DFT results

| compound | symmetry | system | method | remark | result |
|---|---|---|---|---|---|
| Cs3PuS8Y3 | R-3m, No. 166 | - | r2SCAN+rVV10 | - | field gradient Vzz (Cs) -15.3 ×10²¹ V/m²; field gradient's asymmetry (Cs) 0.45; quadrupole coupling size (Cs) 1.27 MHz; highest NQR line (Cs) 0.266 MHz; field gradient Vzz (Y) 2.76 ×10²¹ V/m²; field gradient's asymmetry (Y) 0.10 |
| Al4AsB2Sb5 | P3m1, No. 156 | [0001]–[1-100] shear strain: +6.75% | DFT-r2SCAN | doubtful: the gap is so narrow that the bands may be crossed or inverted | calculated band gap 0.07 eV |
| Fe2GaZr6 | Immm, No. 71 | - | DFT-r2SCAN | - | nearest neighbours (Fe–Fe) 2.39 Å; nearest neighbours (Zr–Fe) 2.60 Å; nearest neighbours (Fe–Ga) 2.87 Å; nearest neighbours (Zr–Ga) 2.87 Å |
| Ba2LaO6Ta | C2/m, No. 12 | (1 1 1) face, terminated by O over O and O | DFT-r2SCAN | - | surface energy 0.92 J/m² |
| Cl12Cs2Cu3Pa | R-3m, No. 166 | - | r2SCAN+U+rVV10 | - | spin polarisation at Fermi level -49 % |
| a-Hf0.76Al0.13La0.11O1.06N0.55 | - | - | DFT-r2SCAN | a learned potential made the glass | static dielectric constant 21.129 |
| CaLa5N6 | C2/m | neutral N vacancy, site 8j at 0.25 0.33 0.75, N-rich | DFT-r2SCAN | - | unrelaxed formation energy 1.07 eV |
| Y2NiRh | Amm2 | - | DFT-r2SCAN | - | mean Bader charge (Y) 1.56 e; mean Bader charge (Ni) -1.33 e; mean Bader charge (Rh) -1.80 e |
| Ru2Pt2NiAl5 | P4/mmm | neutral Al-on-Pt antisite, 40-atom cell | DFT-r2SCAN | doubtful: the result may have an error that comes from the set-up or the analysis | mean outward shift of the defect site's first shell of neighbours 0.017 Å |
| lanthanum heptatantalate | P-6c2, No. 188 | 300 K | DFT-r2SCAN | - | median speed (heat carriers along the worst direction) 1.4 km/s |
| Cl4KMn | C2/c, No. 15 | - | r2SCAN+U+rVV10 | - | electron density of states mass 6.7 m_e; effective density of conduction states at 300 K 4.3e+20 per cm³; distance to the next conduction band of its spin 0.00 eV; hole mass 11 m_e; hole density of states mass 10 m_e; effective density of valence states at 300 K 8.5e+20 per cm³ |
| CaIrMnP2 | I-4m2, No. 119 | - | DFT-r2SCAN | - | electrons per atom (filled shells, Mn 3d) 5.8; band centre from the Fermi level (filled shells, Mn 3d) -2.95 eV; electrons per atom (filled shells, Ir 5d) 8.2; band centre from the Fermi level (filled shells, Ir 5d) -3.76 eV; electrons per atom (filled shells, P 3p) 3.9; band centre from the Fermi level (filled shells, P 3p) -5.23 eV |
| Cl6Cs2NaRb3 | C2/m, No. 12 | - | r2SCAN+rVV10 | - | distance to the next valence band 0.00 eV |
| Ba2PtGa | R3m | - | r2SCAN+rVV10 | - | net magnetic moment 0.19 μB per atom |
| Rh4Y3Zn4 | Immm, No. 71 | - | DFT-r2SCAN | - | resistivity times mean free path along worst axis 31.0 ×10⁻¹⁶ Ω m² |
| C12H21N2NaS | P-1, No. 2 | - | r2SCAN+rVV10 | - | elastic constant (C24) 0.6 GPa; elastic constant (C25) -1.6 GPa; elastic constant (C26) 1.1 GPa; elastic constant (C34) -0.3 GPa; elastic constant (C35) 2.3 GPa; elastic constant (C36) -0.9 GPa |